Computed values

| Crystal | Space group | Case | Functional | Remark | Result |
|---|---|---|---|---|---|
| IrKSe<sub>2</sub> | R3m | - | SevenNet-l3i5 (machine-learned potential) | - | compression modulus 59 GPa |
| ordered inverse spinel lithium iron(II) chloride | - | - | r2SCAN+U | - | critical temperature for antiferromagnetic order 8.8 K; T<sub>MFA</sub> 15 K; paramagnetic Curie–Weiss temperature 5.7 K; magnon band width 3.7 meV; maximum magnon velocity 0.57 km s⁻¹; lowest magnon velocity 0.27 km s⁻¹ |
| Mo<sub>3</sub>Ga(110)/Bi<sub>12</sub>GeO<sub>20</sub>(110) | - | - | r2SCAN+rVV10 | - | minimum atom–atom distance between film and substrate 1.80 Å; interface dipole Δ -0.244 eV |
| Ag<sub>5</sub>Al<sub>2</sub>Zn<sub>2</sub> | P-1 | - | r²SCAN | - | abs. cross section per particle volume (small sphere in water, 400–700 nm) 15 μm²/μm³; abs. cross section per particle volume (small sphere in water, 700–1350 nm) 3.3 μm²/μm³ |
| Cu2Ga2TeSe3 | C2 | electrons | r2SCAN + SOC | The undoped crystal's own electrons and holes change the coefficient by 10 μV/K or more up to 10¹⁸ per cm³ at 900 K, and the second set's often at heavier doping and lower temperature too. Those values hang on the gap, and on giving electrons and holes the same relaxation time. r2SCAN usually makes a gap too narrow. HSE06 gives these bands a gap of 1.22 eV | 300 K Seebeck coefficient when doped to 1e+18 carriers per cubic centimeter -180 uV/K; 300 K Seebeck coefficient when doped to 1e+19 carriers per cubic centimeter -60 uV/K |
| ZnBeSe2 | Cm | - | r²SCAN | - | stiffness matrix element C<sub>11</sub> 130 GPa; stiffness matrix element C<sub>12</sub> 37.3 GPa; stiffness matrix element C<sub>13</sub> 48.4 GPa; stiffness matrix element C<sub>22</sub> 125 GPa; stiffness matrix element C<sub>23</sub> 46.5 GPa; stiffness matrix element C<sub>33</sub> 124 GPa |
| Br<sub>6</sub>MnNpTl | P-31c | - | r2SCAN+U+rVV10 | - | formation energy -1.4 eV/atom |
| ScZrInGa | P4mm | - | r²SCAN | - | abs. cross section per particle volume (small sphere in water, 400–700 nm) 14 μm²/μm³; abs. cross section per particle volume (small sphere in water, 700–1350 nm) 6.3 μm²/μm³ |